Calculated properties

We ran HSE on Ga<sub>2</sub>AlPAs<sub>2</sub> in #156 and found that its theoretical maximum gap around the Fermi energy is 1.959 eV and its theoretical HOMO-LUMO gap is 1.959 eV.
We ran r²SCAN+D3(BJ)+SOC on TiPt2 in I4/mmm and found that its average DOS within approximately ±0.2 eV of the Fermi level is 0.638 states/eV per atom and its mean carrier speed at the Fermi energy is 2.924 10⁵ m/s.
When TiIr7 in Fm-3m is calculated with PET-OMat-S (machine-learned potential) (remark: without LO-TO splitting), the highest optical phonon frequency at Γ is 204 cm-1.
We ran r²SCAN on ZrPd<sub>3</sub>Au<sub>2</sub> in #65 and found that its plasma frequency ω<sub>p</sub> is 4.28 eV, its square root of the mean-square Fermi velocity is 6.11 ×10⁵ m/s, its product of electrical resistivity ρ and carrier mean free path λ is 17.5 ×10⁻¹⁶ Ω m², its ħω_p,min is 2.92 eV, its plasma frequency along the direction where it is highest is 5.11 eV and its figure of merit ρλ along the optimal transport axis is 12.2 ×10⁻¹⁶ Ω m².